Simulation summary

r2SCAN with HSE06 band edges gives a Ce substitutional on Mg (Ce(Mg)) in triclinic MgMoO4·H2O [P-1] (growth conditions most conducive to defect formation) (remark: further charges may be stable) a formation energy E_f of the defect with charge +2 for a Fermi level at the top of the valence band of -4.19 eV, a formation energy E_f of the defect with charge +1 for a Fermi level at the top of the valence band of -1.83 eV, a formation energy E_f of the defect with charge 0 for a Fermi level at the top of the valence band of 2.90 eV and a formation energy E_f of the defect with charge -2 for a Fermi level at the top of the valence band of 13.90 eV.
r2SCAN+rVV10 with HSE06 band edges gives a F self-interstitial (F(i)) in tetragonal bismuth pentafluoride [I4/m] (chemical potential limit: equilibrium with host decomposition phases) a formation energy E_f of the defect with charge +1 for a Fermi level at the top of the valence band of -0.25 eV, a formation energy E_f of the defect with charge 0 for a Fermi level at the top of the valence band of 1.32 eV and a formation energy E_f of the defect with charge -1 for a Fermi level at the top of the valence band of 3.68 eV.
r2SCAN with HSE06 band edges predicts that interstitial Ru in alpha-Al2O3 [R-3c] (in the growth that favours it most) (remark: further charges may be stable) has a formation energy E_f of the defect with charge -2 for a Fermi level at the top of the valence band of 25.10 eV, a formation energy E_f of the defect with charge -3 for a Fermi level at the top of the valence band of 33.68 eV and a formation energy E_f of the defect with charge -4 for a Fermi level at the top of the valence band of 41.48 eV.
r2SCAN+rVV10 with HSE06 band edges gives a Se-site vacancy (V(Se)) in monoclinic Cd2Mg2SeTe3 [C2] (growth conditions most conducive to defect formation) a formation energy E_f of the defect with charge +2 for a Fermi level at the top of the valence band of -0.33 eV, a formation energy E_f of the defect with charge +1 for a Fermi level at the top of the valence band of 1.12 eV, a formation energy E_f of the defect with charge 0 for a Fermi level at the top of the valence band of 1.64 eV, a formation energy E_f of the defect with charge -1 for a Fermi level at the top of the valence band of 3.92 eV and a formation energy E_f of the defect with charge -2 for a Fermi level at the top of the valence band of 6.30 eV.
r2SCAN with HSE06 band edges gives a Ba antisite on the Cu site (Ba(Cu)) in orthorhombic BaCuS3Sc [Cmcm] (growth conditions most conducive to defect formation) a formation energy E_f of the defect with charge +1 for a Fermi level at the top of the valence band of 4.55 eV and a formation energy E_f of the defect with charge 0 for a Fermi level at the top of the valence band of 6.29 eV.
r2SCAN+rVV10 with HSE06 band edges predicts that a Te-site vacancy (V(Te)) in cinnabar-type mercury telluride (growth conditions most conducive to defect formation) (remark: further charges may be stable) has a formation energy E_f of the defect with charge +2 for a Fermi level at the top of the valence band of 0.35 eV, a formation energy E_f of the defect with charge 0 for a Fermi level at the top of the valence band of 0.72 eV, a formation energy E_f of the defect with charge -1 for a Fermi level at the top of the valence band of 1.56 eV and a formation energy E_f of the defect with charge -2 for a Fermi level at the top of the valence band of 2.16 eV.
r2SCAN with HSE06 band edges gives a Mg substitutional on Ga (Mg(Ga)) in cuspidine-type Ga2O9Pr4 (4e site, x = 0.15, y = 0.19, z = 0.62, in the growth limit that most favours the defect) (remark: further charges may be stable) a formation energy E_f of the defect with charge 0 for a Fermi level at the top of the valence band of 1.77 eV and a formation energy E_f of the defect with charge -1 for a Fermi level at the top of the valence band of 3.00 eV.
r2SCAN+rVV10 with HSE06 band edges predicts that Re on W's site in 3R-WS2 [R3m] (in the growth that favours it most) has a formation energy E_f of the defect with charge +1 for a Fermi level at the top of the valence band of 0.04 eV, a formation energy E_f of the defect with charge 0 for a Fermi level at the top of the valence band of 1.12 eV and a formation energy E_f of the defect with charge -1 for a Fermi level at the top of the valence band of 2.51 eV.
r2SCAN with HSE06 band edges predicts that a Co-site vacancy (V(Co)) in monoclinic cobalt diarsenide (growth conditions most conducive to defect formation) (remark: further charges may be stable) has a formation energy E_f of the defect with charge +1 for a Fermi level at the top of the valence band of 2.72 eV and a formation energy E_f of the defect with charge 0 for a Fermi level at the top of the valence band of 2.99 eV.
r2SCAN with HSE06 band edges predicts that a Si-site vacancy (V(Si)) in gittinsite (CaO7Si2Zr) (growth conditions most conducive to defect formation) has a formation energy E_f of the defect with charge -2 for a Fermi level at the top of the valence band of 11.81 eV, a formation energy E_f of the defect with charge -3 for a Fermi level at the top of the valence band of 15.40 eV and a formation energy E_f of the defect with charge -4 for a Fermi level at the top of the valence band of 18.50 eV.
r2SCAN with HSE06 band edges gives interstitial O in Sr2Zr7O16 [R-3] (in the growth that favours it most) (remark: further charges may be stable) a formation energy E_f of the defect with charge +1 for a Fermi level at the top of the valence band of 1.72 eV, a formation energy E_f of the defect with charge 0 for a Fermi level at the top of the valence band of 2.37 eV, a formation energy E_f of the defect with charge -1 for a Fermi level at the top of the valence band of 4.32 eV and a formation energy E_f of the defect with charge -2 for a Fermi level at the top of the valence band of 6.25 eV.
r2SCAN with HSE06 band edges gives a Ca-site vacancy (V(Ca)) in rock-salt calcium sulfide (growth conditions most conducive to defect formation) a formation energy E_f of the defect with charge +4 for a Fermi level at the top of the valence band of 2.39 eV, a formation energy E_f of the defect with charge +3 for a Fermi level at the top of the valence band of 2.29 eV, a formation energy E_f of the defect with charge +2 for a Fermi level at the top of the valence band of 2.00 eV, a formation energy E_f of the defect with charge +1 for a Fermi level at the top of the valence band of 2.91 eV, a formation energy E_f of the defect with charge 0 for a Fermi level at the top of the valence band of 3.50 eV and a formation energy E_f of the defect with charge -1 for a Fermi level at the top of the valence band of 3.62 eV.
r2SCAN with HSE06 band edges predicts that a Pb substitutional on Bi (Pb(Bi)) in cubic Bi12O20Sn [I23] (growth conditions most conducive to defect formation) has a formation energy E_f of the defect with charge 0 for a Fermi level at the top of the valence band of 1.22 eV and a formation energy E_f of the defect with charge -1 for a Fermi level at the top of the valence band of 2.10 eV.
r2SCAN+rVV10 with HSE06 band edges gives a Cl substitutional on Se (Cl(Se)) in monoclinic InSe3Si [C2/m] (Wyckoff 4i, x = 0.31, y = 0, z = 0.39, growth conditions giving the defect its lowest formation energy) a formation energy E_f of the defect with charge +1 for a Fermi level at the top of the valence band of -0.08 eV and a formation energy E_f of the defect with charge -1 for a Fermi level at the top of the valence band of 2.05 eV.
r2SCAN with HSE06 band edges gives a N substitutional on S (N(S)) in stannite BeCu2S4Sn (growth conditions most conducive to defect formation) a formation energy E_f of the defect with charge 0 for a Fermi level at the top of the valence band of 2.06 eV and a formation energy E_f of the defect with charge -1 for a Fermi level at the top of the valence band of 2.86 eV.
r2SCAN+rVV10 with HSE06 band edges predicts that a Cl substitutional on Se (Cl(Se)) in 2H epsilon-gallium selenide (2g position, fractional coordinates 0, 0, 0.35, growth environment where the defect forms most readily) has a formation energy E_f of the defect with charge +1 for a Fermi level at the top of the valence band of 0.29 eV, a formation energy E_f of the defect with charge 0 for a Fermi level at the top of the valence band of 1.41 eV and a formation energy E_f of the defect with charge -1 for a Fermi level at the top of the valence band of 2.58 eV.
r2SCAN with HSE06 band edges gives As vacancy in AuGeAs [C2] (in the growth that favours it most) (remark: further charges may be stable) a formation energy E_f of the defect with charge +1 for a Fermi level at the top of the valence band of 1.51 eV and a formation energy E_f of the defect with charge 0 for a Fermi level at the top of the valence band of 1.96 eV.
r2SCAN+rVV10 with HSE06 band edges gives an Al substitutional on Hf (Al(Hf)) in monoclinic AgHfKSeTe2 [P2_1/m] (growth conditions most conducive to defect formation) a formation energy E_f of the defect with charge 0 for a Fermi level at the top of the valence band of 0.83 eV and a formation energy E_f of the defect with charge -1 for a Fermi level at the top of the valence band of 0.86 eV.
r2SCAN with HSE06 band edges gives a K substitutional on Ba (K(Ba)) in pabstite (BaO9Si3Sn) (growth conditions most conducive to defect formation) (remark: further charges may be stable) a formation energy E_f of the defect with charge 0 for a Fermi level at the top of the valence band of 1.79 eV and a formation energy E_f of the defect with charge -1 for a Fermi level at the top of the valence band of 3.17 eV.
r2SCAN with HSE06 band edges gives a S substitutional on P (S(P)) in trigonal AlGeP [P3m1] (Wyckoff 1b, x = 1/3, y = 2/3, z = 0.08, at the chemical potential limit most favourable to the defect) (remark: further charges may be stable) a formation energy E_f of the defect with charge +1 for a Fermi level at the top of the valence band of 0.05 eV and a formation energy E_f of the defect with charge 0 for a Fermi level at the top of the valence band of 1.30 eV.
r2SCAN with HSE06 band edges gives a N substitutional on O (N(O)) in hexagonal BABF [P-62c] (growth conditions most conducive to defect formation) a formation energy E_f of the defect with charge +3 for a Fermi level at the top of the valence band of -1.19 eV, a formation energy E_f of the defect with charge +2 for a Fermi level at the top of the valence band of -0.36 eV, a formation energy E_f of the defect with charge 0 for a Fermi level at the top of the valence band of 3.00 eV and a formation energy E_f of the defect with charge -1 for a Fermi level at the top of the valence band of 6.49 eV.
r2SCAN with HSE06 band edges predicts that a Sb substitutional on Sn (Sb(Sn)) in chalcopyrite zinc tin phosphide (growth conditions most conducive to defect formation) has a formation energy E_f of the defect with charge +1 for a Fermi level at the top of the valence band of 0.26 eV, a formation energy E_f of the defect with charge 0 for a Fermi level at the top of the valence band of 1.44 eV and a formation energy E_f of the defect with charge -1 for a Fermi level at the top of the valence band of 3.03 eV.
r2SCAN+rVV10 with HSE06 band edges predicts that a N substitutional on S (N(S)) in orthorhombic CdHg3S4 [Pmn2_1] (Wyckoff position 2a at (0, 0.83, 0.13), chemical potentials most favourable to the defect) has a formation energy E_f of the defect with charge +3 for a Fermi level at the top of the valence band of 2.89 eV, a formation energy E_f of the defect with charge +2 for a Fermi level at the top of the valence band of 3.32 eV and a formation energy E_f of the defect with charge -1 for a Fermi level at the top of the valence band of 4.51 eV.
r2SCAN with HSE06 band edges predicts that a Mg substitutional on Cu (Mg(Cu)) in monoclinic Cu4Na2S3 [C2/m] (Wyckoff 4i, x = 0.48, y = 0, z = 0.62, growth conditions giving the defect its lowest formation energy) (remark: further charges may be stable) has a formation energy E_f of the defect with charge +1 for a Fermi level at the top of the valence band of 1.02 eV and a formation energy E_f of the defect with charge -1 for a Fermi level at the top of the valence band of 2.49 eV.